| Formula | Space group | Functional | Remark | Result |
|---|---|---|---|---|
| NbVSe5 | P4/nmm | PET-MAD-S 1.6 (machine-learned potential) | - | shear modulus (Hill average) 12.71 GPa; Young's modulus (Hill average) 33.54 GPa; elastic constant C11 81.35 GPa; elastic constant C12 20.61 GPa; elastic constant C13 18.16 GPa; elastic constant C33 31.76 GPa |
| tetragonal NbRu$_4$Al$_3$ | #139 | PET-MAD-S 1.6 (machine-learned potential) | - | shear modulus (Hill average) 109.1 GPa; Young's modulus (Hill average) 277.2 GPa; highest zone-centre vibration of the computed cell 356.2 cm⁻¹; energy relative to the P4/mmm order 25.75 meV/atom; Poisson's ratio (Hill average) 0.270; longitudinal speed of sound in a polycrystal 6.348 km/s |
| tetragonal NbRu$_2$Pt | #123 | PET-OMat-S (machine-learned potential) | - | shear modulus (Hill average) 146.1 GPa; Young's modulus (Hill average) 368.4 GPa; elastic constant C11 401.0 GPa; elastic constant C12 174.2 GPa; elastic constant C13 199.3 GPa; elastic constant C33 365.2 GPa |
| BaCdSn2Te4 | P2/m | PET-OMAD-S (machine-learned potential) | - | shear modulus (Hill average) 14.30 GPa; Young's modulus (Hill average) 38.14 GPa; Poisson's ratio (Hill average) 0.334; longitudinal speed of sound in a polycrystal 3.025 km/s; transverse speed of sound in a polycrystal 1.511 km/s; elastic Debye temperature 157.3 K |
| monoclinic La$_2$Sc$_4$P$_2$S | #8 | MACE-MPA-0 (machine-learned potential) | - | shear modulus (Hill average) 30.15 GPa; Young's modulus (Hill average) 76.66 GPa; Poisson's ratio (Hill average) 0.271; longitudinal speed of sound in a polycrystal 4.668 km/s; transverse speed of sound in a polycrystal 2.616 km/s; elastic Debye temperature 304.4 K |
| monoclinic LiCd$_2$GaSe$_3$S | #8 | MACE-MPA-0 (machine-learned potential) | - | shear modulus (Hill average) 16.16 GPa; Young's modulus (Hill average) 42.49 GPa; highest zone-centre vibration of the computed cell 305.4 cm⁻¹; energy of mixing from LiCd2GaS4 and LiCd2GaSe4 in the I-42m structure 3.634 meV/atom; Poisson's ratio (Hill average) 0.314; longitudinal speed of sound in a polycrystal 3.631 km/s |
| tetragonal Ag$_2$AlBSe$_4$ | #82 | DFT-PBEsol | - | shear modulus (Hill average) 17.70 GPa; Young's modulus (Hill average) 49.07 GPa; elastic constant C11 95.88 GPa; elastic constant C12 62.90 GPa; elastic constant C13 61.74 GPa |
| tetragonal Zr$_8$Co$_3$Ni | #89 | EAM (force field) | - | shear modulus (Hill average) 37.19 GPa; Young's modulus (Hill average) 101.8 GPa; highest zone-centre vibration of the computed cell 265.9 cm⁻¹; energy of mixing from Zr2Co and Zr2Ni in the I4/mcm structure 0.374 meV/atom; Poisson's ratio (Hill average) 0.368; longitudinal speed of sound in a polycrystal 4.907 km/s |
| cubic Be$_4$FeGe | #216 | optPBE-vdW | - | shear modulus (Hill average) 61.80 GPa; Young's modulus (Hill average) 161.1 GPa; elastic constant C11 303.1 GPa; elastic constant C12 53.66 GPa; elastic constant C44 37.01 GPa; Poisson's ratio (Hill average) 0.304 |
| tetragonal NaAlPo$_2$ | #140 | PET-MAD-S 1.6 (machine-learned potential) | - | shear modulus (Hill average) 8.55 GPa; Young's modulus (Hill average) 22.81 GPa; elastic constant C11 26.63 GPa; elastic constant C12 24.26 GPa; elastic constant C13 10.58 GPa; elastic constant C33 66.74 GPa |
| rhombohedral Ga$_2$B$_2$As$_3$Sb | #160 | DFT-r2SCAN | - | shear modulus (Hill average) 64.25 GPa; Young's modulus (Hill average) 155.2 GPa; elastic constant C11 175.9 GPa; elastic constant C12 43.03 GPa; elastic constant C13 36.48 GPa |
| triclinic K$_2$NaPb$_2$Cl$_8$ | #2 | PET-MAD-S 1.6 (machine-learned potential) | - | shear modulus (Hill average) 5.84 GPa; Young's modulus (Hill average) 14.27 GPa; highest zone-centre vibration of the computed cell 199.6 cm⁻¹; energy of mixing from K3Pb2Cl8 and Na3Pb2Cl8 in the P-1 structure -1.761 meV/atom; Poisson's ratio (Hill average) 0.222; longitudinal speed of sound in a polycrystal 2.420 km/s |
| CsK2I3 | P-3m1 | PET-MAD-S 1.6+D3(BJ) (machine-learned potential) | - | shear modulus (Hill average) 6.37 GPa; Young's modulus (Hill average) 16.24 GPa; elastic constant C11 19.35 GPa; elastic constant C12 5.53 GPa; elastic constant C13 10.17 GPa; elastic constant C33 18.41 GPa |
| TaTi3C2 | Pm | PET-OMat-S (machine-learned potential) | - | shear modulus (Hill average) 50.26 GPa; Young's modulus (Hill average) 136.1 GPa; Poisson's ratio (Hill average) 0.353; longitudinal speed of sound in a polycrystal 5.562 km/s; transverse speed of sound in a polycrystal 2.648 km/s; elastic Debye temperature 372.8 K |
| orthorhombic HfTiS$_4$ | #74 | PET-OMAD-S (machine-learned potential) | - | shear modulus (Hill average) 29.02 GPa; Young's modulus (Hill average) 71.87 GPa; highest zone-centre vibration of the computed cell 341.4 cm⁻¹; Poisson's ratio (Hill average) 0.238; longitudinal speed of sound in a polycrystal 4.179 km/s; transverse speed of sound in a polycrystal 2.449 km/s |
| orthorhombic Cs$_4$Au$_2$PBi | #38 | DFT-PBEsol | - | shear modulus (Hill average) 4.94 GPa; Young's modulus (Hill average) 13.43 GPa; Poisson's ratio (Hill average) 0.359; longitudinal speed of sound in a polycrystal 1.883 km/s; transverse speed of sound in a polycrystal 0.883 km/s |
| Ba4PTe2Br | I4/mmm | PET-OMAD-S+D3(BJ) (machine-learned potential) | - | shear modulus (Hill average) 17.96 GPa; Young's modulus (Hill average) 45.59 GPa; elastic constant C11 90.97 GPa; elastic constant C12 6.09 GPa; elastic constant C13 8.58 GPa; elastic constant C33 69.91 GPa |
| IrRhZnSi | F-43m | PET-MAD-S 1.6 (machine-learned potential) | - | shear modulus (Hill average) 85.81 GPa; Young's modulus (Hill average) 228.7 GPa; elastic constant C11 328.6 GPa; elastic constant C12 176.8 GPa; elastic constant C44 93.13 GPa; Poisson's ratio (Hill average) 0.332 |
| TaNi5 | Cmmm | PET-OMat-S (machine-learned potential) | - | shear modulus (Hill average) 90.61 GPa; Young's modulus (Hill average) 237.0 GPa; Poisson's ratio (Hill average) 0.308; longitudinal speed of sound in a polycrystal 5.418 km/s; transverse speed of sound in a polycrystal 2.853 km/s; elastic Debye temperature 417.2 K |
| tetragonal LiAgSnN$_2$ | #115 | DFT-PBEsol | - | shear modulus (Hill average) 40.91 GPa; Young's modulus (Hill average) 107.4 GPa; elastic constant C11 187.4 GPa; elastic constant C12 82.68 GPa; elastic constant C13 56.12 GPa; elastic constant C33 122.6 GPa |
| monoclinic FrCs$_2$K$_3$Br$_6$ | #12 | PET-MAD-S 1.6 (machine-learned potential) | - | shear modulus (Hill average) 6.79 GPa; Young's modulus (Hill average) 17.12 GPa; highest zone-centre vibration of the computed cell 116.6 cm⁻¹; energy of mixing from FrKBr2 and CsKBr2 in the R-3m structure -3.602 meV/atom; Poisson's ratio (Hill average) 0.260; longitudinal speed of sound in a polycrystal 2.443 km/s |
| FeNiLi2 | P4mm | PET-OMat-S (machine-learned potential) | - | shear modulus (Hill average) 21.14 GPa; Young's modulus (Hill average) 54.27 GPa; elastic constant C11 105.8 GPa; elastic constant C12 8.89 GPa; elastic constant C13 26.43 GPa; elastic constant C33 52.33 GPa |
| CsGaGeSeS3 | P1 | DFT-PBEsol | - | shear modulus (Hill average) 12.79 GPa; Young's modulus (Hill average) 32.73 GPa; Poisson's ratio (Hill average) 0.279; longitudinal speed of sound in a polycrystal 3.367 km/s; transverse speed of sound in a polycrystal 1.864 km/s |
| monoclinic CsInCl$_2$ | #15 | PET-OMat-S (machine-learned potential) | doubtful: it relaxed to a cell whose proportions differ from the given one's by over 8% | shear modulus (Hill average) 3.21 GPa; Young's modulus (Hill average) 8.48 GPa; Poisson's ratio (Hill average) 0.320; longitudinal speed of sound in a polycrystal 1.933 km/s; transverse speed of sound in a polycrystal 0.994 km/s; elastic Debye temperature 96.37 K |